SevenNet-0 (machine-learned potential) gives hexagonal tungsten disilicide a lowest zone-center optical phonon frequency (negative if imaginary) of 72.28 cm^-1.

r2SCAN+rVV10 gives monoclinic AsBi3Se3 (P21/m) a bulk modulus (K) of 27.9 GPa.

HSE06 gives NaLiZrSe3 (C2/m) a theoretical bandgap of 1.90 eV.

M06-2X gives HfSn3S7Se (R3m) (-2.4% biaxial strain in the (0001) plane, other dimensions held) a theoretical bandgap of 3.89 eV.

vdW-DF predicts that tetragonal Ga2N5Sc3 (I-4m2) (remark: doubtful: it includes the strain energy of another functional's geometry) has a formation energy of -1.34 eV/atom.

HSE06 predicts that orthorhombic KLaMnTe3 (Cmcm) has a theoretical direct gap E_g^dir of 2.42 eV and a theoretical energy gap including spin-orbit interaction of 2.14 eV.

PBEsol+D3 predicts that triclinic C10H7F2N3O (P-1) (remark: doubtful) has a hole effective mass m_h* harmonically averaged over directions of 7.944 mₑ.

r2SCAN predicts that T′-phase lanthanum cuprate has an average partial charge on lanthanum by Bader partitioning of 2.11 e, an average partial charge on copper by Bader partitioning of 1.02 e and an average partial charge on oxygen by Bader partitioning of -1.31 e.

r2SCAN gives tetragonal Fe5NiSi2 (P-4m2) a theoretical density of 7.38 g/cm3.

r2SCAN with HSE06 band edges predicts that crystalline Hf3TaN4/amorphous Al2O3, interfacial oxygen 7 nm⁻² (remark: a learned potential made the glass; doubtful) has a hole barrier height of 3.811 eV.

HSE06+D3 predicts that c-boron arsenide has a magnetic moment of 0.00 μ_B/atom.

r2SCAN+rVV10 and r2SCAN predicts that MgZnTe2 (Pmn21) has an elastic constant C11 of 69.1 GPa, an elastic constant C12 of 34.6 GPa, an elastic constant C13 of 26.3 GPa, an elastic constant C22 of 71.6 GPa, an elastic constant C23 of 30.1 GPa and an elastic constant C33 of 78.5 GPa.